DFT results

Crystal, Symmetry, Theory, Result
AuIn3La6, Pnnm, r²SCAN, number of 5s electrons per indium atom in filled states 1.2; In 5s-band center vs. EF (occupied states) -5.15 eV; number of 5p electrons per indium atom in filled states 2.1; In 5p-band center vs. EF (occupied states) -1.18 eV
americium disulfide, P2_1/c, r²SCAN, number of 6d electrons per americium atom in filled states 1.9; number of 5f electrons per americium atom in filled states 6.5; Am 5f-band center vs. EF (occupied states) -0.72 eV; number of 3p electrons per sulfur atom in filled states 4.3; S 3p-band center vs. EF (occupied states) -3.06 eV
InO7SbY2, Imma, r²SCAN, number of 5s electrons per antimony atom in filled states 0.7; band center ε_5s − E_VBM of occupied Sb states -8.20 eV; number of 5p electrons per antimony atom in filled states 1.1; band center ε_5p − E_VBM of occupied Sb states -4.94 eV; number of 2p electrons per oxygen atom in filled states 5.0; band center ε_2p − E_VBM of occupied O states -2.51 eV
rhombohedral perovskite cesium germanium chloride, -, r2SCAN+rVV10, number of 5p electrons per cesium atom in filled states 6.0; band center ε_5p − E_VBM of occupied Cs states -8.47 eV; number of 4s electrons per germanium atom in filled states 1.9; band center ε_4s − E_VBM of occupied Ge states -6.63 eV; number of 4p electrons per germanium atom in filled states 1.7; number of 3p electrons per chlorine atom in filled states 5.5
N8Na3Pa3U, R-3m, r²SCAN, number of 6d electrons per protactinium atom in filled states 2.0; band center ε_6d − E_VBM of occupied Pa states -2.43 eV; number of 5f electrons per protactinium atom in filled states 1.6; band center ε_5f − E_VBM of occupied Pa states -1.14 eV; number of 6d electrons per uranium atom in filled states 2.0; band center ε_6d − E_VBM of occupied U states -2.60 eV
GaLa2P3Rh4, P-4m2, r²SCAN, number of 4s electrons per gallium atom in filled states 1.1; Ga 4s-band center vs. EF (occupied states) -7.05 eV; number of 4p electrons per gallium atom in filled states 2.0; number of 3p electrons per phosphorus atom in filled states 3.5; P 3p-band center vs. EF (occupied states) -4.52 eV
Cs2GeHgTe4, I-42m, r2SCAN+rVV10, number of 5p electrons per cesium atom in filled states 6.0; band center ε_5p − E_VBM of occupied Cs states -8.41 eV; number of 5d electrons per mercury atom in filled states 10; band center ε_5d − E_VBM of occupied Hg states -6.41 eV; number of 4s electrons per germanium atom in filled states 1.4; band center ε_4s − E_VBM of occupied Ge states -8.95 eV
H2INd, R-3m, r2SCAN+rVV10, number of 5d electrons per neodymium atom in filled states 2.0; band center ε_5d − E_VBM of occupied Nd states -2.98 eV; number of 1s electrons per hydrogen atom in filled states 1.2; band center ε_1s − E_VBM of occupied H states -3.21 eV; number of 5p electrons per iodine atom in filled states 5.2; band center ε_5p − E_VBM of occupied I states -2.44 eV
CaHfTeO6, P-31c, r²SCAN, number of 5d electrons per hafnium atom in filled states 1.6; band center ε_5d − E_VBM of occupied Hf states -2.80 eV; number of 5s electrons per tellurium atom in filled states 0.7; band center ε_5s − E_VBM of occupied Te states -8.63 eV; number of 5p electrons per tellurium atom in filled states 1.2; band center ε_5p − E_VBM of occupied Te states -4.86 eV
AgHf4In, Cmmm, r²SCAN, number of 5p electrons per indium atom in filled states 2.6; In 5p-band center vs. EF (occupied states) -2.67 eV
TlC3H2Se, P-1, r²SCAN, number of 6s electrons per thallium atom in filled states 1.9; band center ε_6s − E_VBM of occupied Tl states -4.81 eV; number of 6p electrons per thallium atom in filled states 0.9; number of 2p electrons per carbon atom in filled states 3.1; number of 1s electrons per hydrogen atom in filled states 0.7; band center ε_1s − E_VBM of occupied H states -6.95 eV
CrI6RbV, P312, r2SCAN+U+rVV10, number of 5p electrons per iodine atom in filled states 5.4; band center ε_5p − E_VBM of occupied I states -2.25 eV